DFT results

When cubic Mg1 Pd2 Y1 (#225) is calculated with DFT-r2SCAN, the atomic volume is 18.9 Å³ per atom.